Computed values

Calculations on Au$_3$Pd$_7$ (No. 12) with r2SCAN+D3(BJ)-ATM yield a unit cell volume of 310.7 Å³, a number of atoms in the cell of 20 and a volume per atom of 15.53 Å³.